Computed values

At the HSE06 hybrid DFT level, Rb3Np2HfS6 (space group C2/m) shows a theoretical energy gap of 0.00 eV.
According to HSE06 hybrid DFT, ThS₂Br₂ (space group P-1) has a theoretical energy gap of 3.16 eV.
At the r2SCAN meta-GGA level, Hf2ZrCu4Si4 (space group Immm) shows a theoretical energy gap of 0.00 eV.
At the r2SCAN meta-GGA level, SrSc2In3 (space group P4/mmm) shows a theoretical energy gap of 0.00 eV.
In experiments on Ti2O3 (corundum), the band gap is 0.1 eV (approximate, low-temperature semiconducting phase). According to r2SCAN+U, Ti₂O₃ (space group Pbcn) has a theoretical energy gap of 1.21 eV.
According to HSEsol, a 2D slab of Th₂S₂SeH₂ (space group R-3m) (layer count 1) has a theoretical energy gap of 3.57 eV.
According to HSE06 hybrid DFT, IrPtNi2Al4 (space group I4mm) (-1.5% uniaxial strain along [110]) has a theoretical energy gap of 0.00 eV.
At the r2SCAN meta-GGA level, L10 FePd shows a theoretical energy gap of 0.00 eV.
According to HSE06 hybrid DFT, PbHg3F8 (space group Pm-3m) has a theoretical energy gap of 2.94 eV.
According to r2SCAN meta-GGA, Ga5Al3PSb7 (space group Pmm2) has a theoretical energy gap of 0.56 eV.
At the vdW-DF-cx level, CaHfN₂ (space group P4/nmm) shows a theoretical energy gap of 1.67 eV.
According to HSE06 hybrid DFT, YZrO₃ (space group C2) has a theoretical energy gap of 1.20 eV.
According to r2SCAN meta-GGA, W₅NiIr₄ (space group P4/m) has a theoretical energy gap of 0.00 eV.
According to r2SCAN meta-GGA, UFe₅Sn (space group Pnma) has a theoretical energy gap of 0.00 eV.
According to HSE06 hybrid DFT, MoSiSe₂S₂ (space group P3m1) has a theoretical energy gap of 0.76 eV.
At the HSE06 with spin-orbit coupling level, Mg₂BiI (space group I-42d) shows a theoretical energy gap of 1.19 eV.
At the r2SCAN meta-GGA level, Mg₄AgIn₃ (space group P4/mmm) shows a theoretical energy gap of 0.00 eV.
At the r2SCAN meta-GGA level, Cr3Au (space group Pm-3n) (on the lattice of V3Au) shows a theoretical energy gap of 0.00 eV.
At the r2SCAN meta-GGA level, the (101) surface of Sc2Cu2Bi (space group P4/mbm) (5.0 Å film) shows a theoretical energy gap of 0.00 eV.
At the HSE06 hybrid DFT level, BaCuBiS₃ (space group P2₁/m) (ε_[010] = +0.75%, uniaxial) shows a theoretical energy gap of 1.83 eV.
According to OFR2, a 2D slab of SnPtO₄ (space group C2/m) (layer count 1) has a theoretical energy gap of 2.16 eV.
According to HSE06 hybrid DFT, Rb₃La₂PmSe₆ (space group C2/m) (remark: 4f levels left out) has a theoretical energy gap of 2.89 eV.
According to r2SCAN meta-GGA, IrRhPt₁₀ (space group I4/mmm) (pressure: 3 GPa) has a theoretical energy gap of 0.00 eV.
According to SOGGA, ordered InCuHfSe₂.₅S₀.₅ (space group Pm) (ε_[100] = -3%, uniaxial) has a theoretical energy gap of 0.31 eV.